{"formula": "Mg3MoO6 (magnesium molybdenum oxide)", "sg": "R3, no. 146", "xc": "a calculation of effective masses (r2SCAN on HSE06's structure, without spin-orbit coupling)", "separation ΔE between the top valence band and the next lower band at the hole band edge [eV]": 0.10}